First-principles data

Cd2Hg2S3Se in Pmm2 was studied in SCAN, where its unit-cell volume equals 210.3 Å³ and its number of formula units Z equals 1.
wurtzite lithium chloride was studied in r2SCAN meta-GGA, where its unit-cell volume equals 82.00 Å³ and its number of formula units Z equals 2.
Within DFT (PBE), WSnC2 in P3m1 is found to have a unit-cell volume of 177.9 Å³, a number of atoms in the cell of 12 and a volume per atom of 14.82 Å³.
Within r2SCAN+D4, Ir3SbTe2 in P-3m1 is found to have a unit-cell volume (12 atoms) of 244.0 Å³.
Within HSE06 hybrid DFT, Sr2WAlO6 in Fm-3m is found to have a unit-cell volume (40 atoms) of 460.7 Å³ and a volume per atom of 11.52 Å³.
Ta3V4 in I4/mmm was studied in r2SCAN meta-GGA, where its unit-cell volume (Z = 2) equals 215.2 Å³ and its volume per atom equals 15.37 Å³.
Within DFT (PBEsol), KAu2 in Fd-3m is found to have a unit-cell volume of 522.0 Å³, a number of atoms in the cell of 24 and a volume per atom of 21.75 Å³.
Within DFT (PBE), Pb2SnHfO6 in P4mm is found to have a unit-cell volume of 143.7 Å³ and a number of formula units Z of 1.
strontium zirconate in R-3c was studied in DFT (PBEsol), where its unit-cell volume (hexagonal axes, Z = 6) equals 411.9 Å³.
Eu2ZnGe2OS6 in P-421m was studied in rVV10, where its unit-cell volume equals 547.0 Å³ and its number of atoms in the cell equals 24.
MnFeAl in P4/nmm was studied in r2SCAN meta-GGA (remark: doubtful), where its unit-cell volume equals 79.72 Å³ and its number of atoms in the cell equals 6.
Sc3AlO in Pm-3m was studied in r2SCAN meta-GGA, where its unit-cell volume equals 84.06 Å³ and its number of formula units Z equals 1.
Y6ScInN8 in C2/m was studied in r2SCAN meta-GGA, where its unit-cell volume (32 atoms) equals 448.4 Å³ and its volume per atom equals 14.01 Å³.
Within rev-vdW-DF2, Al2Si4S11 in P-1 is found to have a unit-cell volume of 404.5 Å³ and a number of atoms in the cell of 17.
aluminum monoxycarbide in I-42d was studied in r2SCAN meta-GGA, where its unit-cell volume equals 178.7 Å³, its number of formula units Z equals 4 and its volume per atom equals 11.17 Å³.
Within r2SCAN+rVV10, Ru(HF2)F4 in P-1 is found to have a unit-cell volume (Z = 1) of 92.96 Å³.
Pt5Cu in Amm2 was studied in EAM (force field), where its unit-cell volume equals 173.3 Å³, its number of formula units Z equals 2 and its volume per atom equals 14.44 Å³.
Within r2SCAN meta-GGA, MgV6Ge6 in P6/mmm is found to have a unit-cell volume of 197.6 Å³ and a number of formula units Z of 1.
Within r2SCAN meta-GGA, Zn7Be8ReS16 in P1 is found to have a unit-cell volume of 545.0 Å³, a number of formula units Z of 1 and a volume per atom of 17.03 Å³.
Sr8In2Ge in C2/m was studied in r2SCAN meta-GGA, where its unit-cell volume equals 873.4 Å³, its number of atoms in the cell equals 22 and its volume per atom equals 39.70 Å³.
Within r2SCAN meta-GGA, Cd4Al6O12S in I-43m is found to have a unit-cell volume of 691.4 Å³ and a number of formula units Z of 2.
Within r2SCANh, RaBa14Bi6In6UO42 in R-3 is found to have a unit-cell volume (hexagonal axes, 210 atoms) of 3268 Å³.
C12H12Cl4N2O2Pu in P-1 was studied in r2SCAN+rVV10, where its unit-cell volume equals 402.3 Å³ and its number of atoms in the cell equals 33.
Within MACE-MPA-0 (machine-learned potential), yttrium tantalate in Pbcn is found to have a unit-cell volume (Z = 4) of 314.1 Å³.